First-principles data

SevenNet-l3i5 (machine-learned potential) predicts that a neutral Li interstitial in RbLiTeCl6 (space group P312) (27-atom cell, from the pure elements) has a defect formation energy of -2.72 eV. r²SCAN predicts that Bi2ErO4Br (space group P4/mmm, No. 123) has a strongest infrared line of 269 cm-1, a strongest infrared line's intensity of 4327 km/mol, a total infrared intensity of 6876 km/mol and a highest polar longitudinal frequency of 546 cm-1. r2SCAN+rVV10 gives AlGeI (space group Cmcm, No. 63) a calculated least direct gap with spin-orbit coupling of 0.63 eV. r2SCAN+rVV10 predicts that a (001) slab of SnBa2Te2S2 (space group P2_1/m, No. 11) (Ba-terminated, with Te beneath) has a surface energy of 0.45 J/m2. r²SCAN gives ZnPdAu2 (space group P4/mmm, No. 123) a lowest optical phonon at the zone centre (negative if imaginary) of 71.91 cm⁻¹. r2SCAN+rVV10 predicts that BiSn2Ba (space group Cmcm, No. 63) has an absorption of a small sphere in water (400 to 700 nm) of 17 μm²/μm³ and an absorption of a small sphere in water (700 to 1350 nm) of 3.9 μm²/μm³. LAK predicts that Al4CoRh2Ag (space group R-3m, No. 166) has a density of states within about 0.2 eV of the Fermi level of 0.508 states/eV per atom. r²SCAN gives MnPt6Cu5 (space group P2/m) a largest spin moment within a sphere of 3.92 μB. SCAN0 predicts that AlBrI2 (space group P-1) (at 2 GPa) has a calculated smallest direct gap of 4.843 eV. LDA gives manganese aluminum (space group P4/mmm, No. 123) (120-degree spiral spin configuration) a net moment of 0.00 μB/atom. r²SCAN predicts that Ni8TiSc3 (space group R3m, No. 160) has a states at the Fermi level per eV per atom of its element (Sc 3d) of 0.61, a states at the Fermi level per eV per atom of its element (Ti 3d) of 1.18 and a states at the Fermi level per eV per atom of its element (Ni 3d) of 0.58. HSE06 + spin-orbit coupling gives holes in calcium indium oxide (space group Fd-3m, No. 227) a Seebeck coefficient at 300 K (doping 1e+18 per cm³) of 802 μV/K, a Seebeck coefficient at 300 K (doping 1e+19 per cm³) of 604 μV/K, a Seebeck coefficient at 300 K (doping 1e+20 per cm³) of 408 μV/K and a Seebeck coefficient at 300 K (doping 1e+21 per cm³) of 221 μV/K.